Calculated properties

| Crystal | Space group | Method | Volume of the unit cell [Å³] | Number of atoms in the cell | Volume per atom [Å³] |
|---|---|---|---|---|---|
| W10Si3B3 | Fmm2, no. 42 | r2SCAN | 837.8 | 64 | 13.09 |